We ran HSE06 on TiPt$_5$P (#123) and found that its energy of formation is -0.83 eV/atom.

When Li$_2$SiAs$_2$ (#72) is calculated with r2SCAN shifted to the HSE06 gap, the refractive index at 589 nm (along a) is 3.30, the refractive index at 589 nm (along b) is 2.99 and the refractive index at 589 nm (along c) is 3.96.

When Pd$_3$Si (#221) is calculated with rev-vdW-DF2, the calculated band gap is 0.00 eV.

When Cu3RuF8 (C2) is calculated with r2SCAN, the density is 4.64 g/cm³.